First-principles data

r2SCAN+U run on blödite-type Na2Ni(SO4)2·4H2O finished: θCW = -0.25 K
r2SCAN+U run on warwickite-type CoFeO(BO3) finished: θCW = -175 K
r2SCAN+U run on NiPa2O6 [Pnnm, #58] finished: θCW = -4.6 K